DFT results

| crystal | symmetry | case | functional | remark | result |
|---|---|---|---|---|---|
| Ta4GaP | P4/mcc | - | r²SCAN | - | P 3p orbital occupancy per atom 3.4; occupied P 3p band centre relative to EF -5.96 eV |
| Y5MgIn6 | Immm | - | r²SCAN | - | resistivity–mean free path product along the worst axis 33.4 ×10⁻¹⁶ Ω m² |
| Ga6N4PAs | P3m1 | - | HSE | doubtful: it includes the strain energy of another functional's geometry | ΔEf -0.27 eV atom⁻¹ |
| Cu3TeS4 | Pmn2_1 | - | r²SCAN | - | R(450 nm) 45 %; R(550 nm) 44 %; R(633 nm) 46 %; R(650 nm) 46 % |
| RbC2N7O6 | P-1 | electrons | HSE06 + spin-orbit coupling | The electrons are so heavy that they may hop rather than move in bands, which the calculation assumes | peak thermoelectric power factor per relaxation time at 300 K 3.1 ×10¹⁰ W/(m K² s); peak thermoelectric power factor per relaxation time at 600 K 3.4 ×10¹⁰ W/(m K² s); peak thermoelectric power factor per relaxation time at 900 K 3.7 ×10¹⁰ W/(m K² s) |
| half-Heusler TaFeSb | - | - | r²SCAN | - | high-frequency edge of the phonon DOS 360 cm^-1; maximum ωLO(Γ) 360 cm^-1; average phonon frequency 195 cm^-1; Debye temperature from the mean lattice vibrational frequency 375 K; largest phonon DOS gap 32 cm^-1; vibrational zero-point energy 36.3 meV per atom |
| HgGa2Se3S | P1 | - | r²SCAN+rVV10 | - | elastic constant C45 -0.4 GPa; elastic constant C46 0.1 GPa; elastic constant C56 0.6 GPa |
| Ba3Sr3InGa2 | P-62m | - | r²SCAN | - | principal EFG component Vzz at the Ga site 6.54 ×10²¹ V/m²; gallium electric field gradient (EFG) asymmetry parameter 0.85; absolute value of the nuclear quadrupole coupling constant of gallium 27.0 MHz; position of the highest-frequency peak in the gallium NQR spectrum 15.1 MHz |
| YFeF5 | C2/c | - | r²SCAN+U | - | ΔEf -3.60 eV atom⁻¹ |
| RuCuAl4 | R-3m | - | r²SCAN | - | phonon-limited in-plane resistivity ρab at 300 K 14.87 μΩ·cm; c-axis electron-phonon resistivity at 300 K 40.06 μΩ·cm; electron-phonon coupling parameter 0.535; mean free path le of conduction electrons at 300 K 7.390 nm |
| Cu2ZrTeSeS | C2/m | - | HSE | - | theoretical direct band gap 0.84 eV; theoretical band gap including spin-orbit coupling 0.49 eV; theoretical smallest same-k valence-to-conduction gap with SOC 0.77 eV |
| CaTl3 | Pm-3m | neutral B interstitial, 32-atom cell, Ca-rich | SG4 | doubtful: it includes the strain energy of another functional's geometry | E_form 2.27 eV |
| K2NaPu3O12 | R-3m | - | r²SCAN | - | formation energy relative to the convex hull 79 meV per atom; cohesive energy Ec 4.92 eV atom⁻¹; crystallographic density Dx 5.81 g cm⁻³; formation energy per atom including spin-orbit coupling -2.419 eV atom⁻¹ |
| CoPd7 | Fm-3m | - | r²SCAN+rVV10 | - | density of states N(E) averaged over approximately EF ± 0.4 eV 0.951 states/eV per atom; spin polarisation in the vicinity of the Fermi level -43.78 %; highest spin magnetic moment among all atomic sites 2.398 μ_B |
| Nb5Fe2Al13 | I4/m | double counting: fixed, bands: r2scan, kelvin: 600 | r²SCAN+DMFT at 600 K with a fixed double counting | - | magnetic-ion contribution to the states at the poorer edge of the DMFT gap (0 if there is no gap or a wide band sets it) 0.00 % |
| Ru(0001) [P6_3/mmc] on a ZrO2(101) [P4_2/nmc] substrate | - | - | r²SCAN+rVV10 | - | shortest distance across the interface 2.09 Å; interface dipole potential step ΔV 0.602 eV |